Compound & Symmetry & Case & Functional & Result \\
\hline
F$_5$NiRb$_2$ & P4/mmm & non-spin-polarized & OFR2 & near-Fermi-level density of states (DOS, window half-width ≈ 0.4 eV) 0.190 states/eV per atom \\
B$_2$FeHf & Pnma & - & r2SCAN & Hf 5d orbital occupancy per atom 3.0; barycentre of the filled part of the Hf 5d band referenced to the Fermi energy -3.33 eV; Fe 3d orbital occupancy per atom 6.7; barycentre of the filled part of the Fe 3d band referenced to the Fermi energy -2.88 eV; B 2p orbital occupancy per atom 2.7; barycentre of the filled part of the B 2p band referenced to the Fermi energy -4.58 eV \\